Simulation summary

crystal, space group, case, functional, remark, result
GeO2, P3121, "Ni migration by the interstitial mechanism, α-quartz, charge +2, unpaired electrons: 2", HSE06, -, migration barrier Em in the [0 0 1] direction 0.15 eV
Zr₃Y₄O₁₂, "P-1, No. 2", "O vacancy migration, ion charge: -2, path: the easiest", HSE06 on a learned potential's paths, -, migration energy 0.79 eV
HfSiO4, -, "Ar migration by the interstitial mechanism, zircon-type, charge 0", CCSD(T) embedded in RPA+, "In this method r2SCAN's two structures are level within 0.03 eV, so they probably aren't its own minimum and saddle, and its own barrier may be higher; this method missed its lab check", activation energy for migration along [0 0 1] 0.02 eV
BN, -, "Cᵢ migration, zinc-blende, neutral charge state", r2SCAN, this method missed its lab check, migration energy Em for 3D transport 1.81 eV
Al2O3, -, "C migration by the vacancy mechanism, corundum, on O's site, paired with a vacancy of O, charge -2", RPA+ on r²SCAN's orbitals, At the highest saddle the closed shell isn't the lowest electronic state; this method missed its lab check, migration energy Em for 3D transport 5.09 eV
Si, Fd-3m, "He migration by the interstitial mechanism, diamond-cubic, charge 0", r2SCAN, -, migration barrier for 3D percolation 0.75 eV
TiSrO₃, "I4/mcm, No. 140", "Auᵢ migration, tetragonal, 3+ charge state", HSE06, "r2SCAN's barrier changed by -0.31 eV from the smaller supercell to the larger, so it may not be converged in the cell's size", migration barrier for 3D percolation 3.04 eV
Y₂O₃, -, "vacancy-mediated Cl diffusion on the O sublattice, bixbyite, 3+ charge state", RPA+ on HSE06's orbitals, this method missed its lab check, migration energy Em for 3D transport 1.88 eV
BAs, -, "Mgᵢ migration, zinc-blende, 2+ charge state", HSE06, this method missed its lab check, migration energy Em for 3D transport 2.14 eV
Ga2O3, -, "Br migration by the interstitial mechanism, β-phase, charge -1", HSE06, "In r2SCAN a form with the displaced host atom further from the guest, or the host further rearranged, lies up to 0.2 eV below the lowest compact form; r2SCAN's value in the smaller cell, where this and the later corrections are taken, differs from the larger cell's by 0.21 eV; this method missed its lab check", activation energy for migration along [0 1 0] 0.70 eV
Ti₄Sr₃BaO₁₂, "I4mm, No. 107", "O vacancy migration, ion charge: -2, path: the easiest", r²SCAN on a learned potential's paths, -, migration energy 0.51 eV
InP, -, "Cu migration by the interstitial mechanism, zinc-blende, charge +1", RPA+ on r²SCAN's orbitals, -, migration energy Em for 3D transport 0.66 eV